Formula, Space group, System, Functional, Remark, Result
rubidium closo-dodecaborate, Fm-3, valence-band holes, r2SCAN with spin–orbit coupling, "The holes are so heavy that they may hop rather than move in bands, which the calculation assumes", maximum S²σ/τ at 300 K 9.1 ×10¹⁰ W/(m K² s); maximum S²σ/τ at 600 K 13 ×10¹⁰ W/(m K² s); maximum S²σ/τ at 900 K 15 ×10¹⁰ W/(m K² s)
ZnAgPS4, I-4, CB electrons, r2SCAN with spin–orbit coupling, -, maximum S²σ/τ at 300 K 24 ×10¹⁰ W/(m K² s); maximum S²σ/τ at 600 K 39 ×10¹⁰ W/(m K² s); maximum S²σ/τ at 900 K 42 ×10¹⁰ W/(m K² s)
orthorhombic distrontium silicate, -, valence-band holes, HSE06 with spin–orbit coupling, -, maximum S²σ/τ at 300 K 14 ×10¹⁰ W/(m K² s); maximum S²σ/τ at 600 K 24 ×10¹⁰ W/(m K² s); maximum S²σ/τ at 900 K 27 ×10¹⁰ W/(m K² s)
aluminium orthovanadate, Cmcm, CB electrons, HSE06 with spin–orbit coupling, -, maximum S²σ/τ at 300 K 28 ×10¹⁰ W/(m K² s); maximum S²σ/τ at 600 K 38 ×10¹⁰ W/(m K² s); maximum S²σ/τ at 900 K 35 ×10¹⁰ W/(m K² s)
AlAgBaF6, P312, CB electrons, r2SCAN with spin–orbit coupling, -, maximum S²σ/τ at 300 K 3.3 ×10¹⁰ W/(m K² s); maximum S²σ/τ at 600 K 9.1 ×10¹⁰ W/(m K² s); maximum S²σ/τ at 900 K 16 ×10¹⁰ W/(m K² s)
GaCo4CuS8, F-43m, CB electrons, HSE06 with spin–orbit coupling, -, maximum S²σ/τ at 300 K 32 ×10¹⁰ W/(m K² s); maximum S²σ/τ at 600 K 82 ×10¹⁰ W/(m K² s); maximum S²σ/τ at 900 K 120 ×10¹⁰ W/(m K² s)
Al4GeO8, C2/m, CB electrons, HSE06 with spin–orbit coupling, -, maximum S²σ/τ at 300 K 2.7 ×10¹⁰ W/(m K² s); maximum S²σ/τ at 600 K 7.4 ×10¹⁰ W/(m K² s); maximum S²σ/τ at 900 K 13 ×10¹⁰ W/(m K² s)
barium copper tin selenide, Ama2, CB electrons, HSE06 with spin–orbit coupling, -, peak τ-scaled power factor σS²/τ at 300 K under the constraint abs(S) ≥ 100 μV K⁻¹ 6.0 ×10¹⁰ W/(m K² s)
SnAgEr, P63mc, CB electrons, r2SCAN with spin–orbit coupling, "The undoped crystal's own electrons and holes change the coefficient by 10 μV/K or more up to 10²¹ per cm³ at 300 K, up to 10²¹ at 600 K and up to 10²¹ at 900 K, and the second set's often at heavier doping and lower temperature too. Those values hang on the overlap, and on giving electrons and holes the same relaxation time. r2SCAN can close a real gap. In the DFT code and without spin-orbit coupling, HSE06 gives these bands no gap", maximum S²σ/τ at 300 K 1.7 ×10¹⁰ W/(m K² s); maximum S²σ/τ at 600 K 6.8 ×10¹⁰ W/(m K² s); maximum S²σ/τ at 900 K 13 ×10¹⁰ W/(m K² s)
BiSrLi, Pnma, CB electrons, r2SCAN with spin–orbit coupling, "The undoped crystal's own electrons and holes change the coefficient by 10 μV/K or more up to 10¹⁸ per cm³ at 600 K and up to 10¹⁹ at 900 K, and the second set's often at heavier doping and lower temperature too. Those values hang on the gap, and on giving electrons and holes the same relaxation time. r2SCAN usually makes a gap too narrow", maximum S²σ/τ at 300 K 11 ×10¹⁰ W/(m K² s); maximum S²σ/τ at 600 K 32 ×10¹⁰ W/(m K² s); maximum S²σ/τ at 900 K 52 ×10¹⁰ W/(m K² s)
NaTl-type GaLi, -, CB electrons, r2SCAN with spin–orbit coupling, "The undoped crystal's own electrons and holes change the coefficient by 10 μV/K or more up to 10²¹ per cm³ at 300 K, up to 10²¹ at 600 K and up to 10²¹ at 900 K, and the second set's often at heavier doping and lower temperature too. Those values hang on the overlap, and on giving electrons and holes the same relaxation time. r2SCAN can close a real gap. HSE06 gives these bands no gap", maximum S²σ/τ at 300 K 22 ×10¹⁰ W/(m K² s); maximum S²σ/τ at 600 K 62 ×10¹⁰ W/(m K² s); maximum S²σ/τ at 900 K 94 ×10¹⁰ W/(m K² s)
CaZr(BO3)2, R-3, electrons, r2SCAN with spin–orbit coupling, -, maximum S²σ/τ at 300 K 16 ×10¹⁰ W/(m K² s); maximum S²σ/τ at 600 K 25 ×10¹⁰ W/(m K² s); maximum S²σ/τ at 900 K 25 ×10¹⁰ W/(m K² s)
RhSbS, P213, CB electrons, HSE06 with spin–orbit coupling, -, maximum S²σ/τ at 300 K 19 ×10¹⁰ W/(m K² s); maximum S²σ/τ at 600 K 54 ×10¹⁰ W/(m K² s); maximum S²σ/τ at 900 K 80 ×10¹⁰ W/(m K² s)
silver hexafluorotantalate, P-31c, valence-band holes, HSE06 with spin–orbit coupling, "The holes are so heavy that they may hop rather than move in bands, which the calculation assumes", maximum S²σ/τ at 300 K 8.2 ×10¹⁰ W/(m K² s)
tantalum(IV) oxide, Pbca, CB electrons, r2SCAN with spin–orbit coupling, "The undoped crystal's own electrons and holes change the coefficient by 10 μV/K or more up to 10²⁰ per cm³ at 300 K, up to 10²⁰ at 600 K and up to 10²⁰ at 900 K, and the second set's often at heavier doping and lower temperature too. Those values hang on the overlap, and on giving electrons and holes the same relaxation time. r2SCAN can close a real gap", maximum S²σ/τ at 300 K 2.9 ×10¹⁰ W/(m K² s); maximum S²σ/τ at 600 K 8.5 ×10¹⁰ W/(m K² s); maximum S²σ/τ at 900 K 15 ×10¹⁰ W/(m K² s)
Ga2TeSe2, I41md, valence-band holes, HSE06 with spin–orbit coupling, -, maximum S²σ/τ at 300 K 4.6 ×10¹⁰ W/(m K² s); maximum S²σ/τ at 600 K 12 ×10¹⁰ W/(m K² s); maximum S²σ/τ at 900 K 18 ×10¹⁰ W/(m K² s)